HSE06 hybrid DFT run on Bi2ZnZrO6 (space group R3, rhombohedral), substitutional Cr on the Zr site (Cr_Zr) finished: transition level (4-/-) above Ev = 3.87 eV, transition level (4-/-) below Ec = 0.39 eV